Cs2PaMo3O12 (cesium protactinium molybdenum oxide) [R-3m] was studied in r²SCAN, where its nearest-neighbour bond length d(Mo–O) equals 1.91 Å, its nearest-neighbour bond length d(Pa–O) equals 2.17 Å and its nearest-neighbour bond length d(Cs–O) equals 3.32 Å.
BaLaBr5 (barium lanthanum bromide) [C2/c] was studied in r²SCAN+rVV10, where its nearest-neighbour bond length d(La–Br) equals 3.01 Å and its nearest-neighbour bond length d(Ba–Br) equals 3.33 Å.
Tl2CdNpS4 (thallium cadmium neptunium sulfide) [P2/m] was studied in r²SCAN+rVV10, where its distance to the convex hull equals 24 meV/atom, its cohesion energy equals 3.97 eV/atom, its volumetric mass density equals 7.32 g/cm^3 and its formation energy E_f calculated with spin–orbit coupling (SOC) equals -1.017 eV/atom.
Within r²SCAN, YSi3N5 [P212121] is found to have a powder SHG coefficient of 0.98 pm/V, a max. d_SHG (all polarizations parallel) of 1.34 pm/V and a Miller's rule coefficient Δ of 0.018 pm/V.
Within r²SCAN, Ag14ZnSb (silver zinc antimonide) [Amm2] is found to have a calculated band gap E_g of 0.00 eV.
Rb2TaNbO6 [Imm2] (+1.12% shear strain between [010] and [100]) was studied in TASK (remark: doubtful), where its directionally averaged hole effective mass (harmonic mean) equals 1.701 m0.
the Ti-Mo-In compound TiMo2In [Cmc21] was studied in r²SCAN, where its largest atomic magnetic moment equals 0.81 μB, its J_s equals 0.00 T, its abs((N_↑ − N_↓)/(N_↑ + N_↓)) at E_F equals 0.00 % and its magnetic energy difference ΔE = E_other − E_FM (lowest-energy other order) equals -19 meV per magnetic atom.
Within r²SCAN, Ce3AsS5Cl2 [Cc] is found to have an occupation n_3p per S atom of 4.6, a S 3p-band center vs. VBM (occupied states) of -3.12 eV, an occupation n_3p per Cl atom of 5.4 and a Cl 3p-band center vs. VBM (occupied states) of -4.06 eV.